Mg3Be4Te7 [C2] was studied in DFT-r2SCAN, where its net magnetic moment equals 0.00 μB per formula unit. orthorhombic MnBrCl2 [Immm] was studied in r2SCAN+U, where its total magnetic moment per formula unit equals 0.00 μB. 1T-CoSe2 was studied in DFT-r2SCAN, where its net magnetic moment per formula unit equals 0.00 μB. Within DFT-PBE, orthorhombic Au5Ba4Rb [Cmcm] is found to have a magnetic moment per formula unit of 0.00 μB. hexagonal OsRuRe14 [P-6m2] was studied in DFT-r2SCAN, where its net moment equals 0.00 μB/formula unit. orthorhombic NbCoSr3O7 [Aea2] was studied in DFT-r2SCAN, where its total spin moment equals 0.00 μB per formula unit. Within DFT-r2SCAN, orthorhombic Mg2La2Ca [Cmcm] is found to have a net magnetic moment of 0.84 μB per formula unit. trigonal Sr2RaO3 [P-3m1] was studied in DFT-r2SCAN, where its total spin moment equals 0.00 μB per formula unit.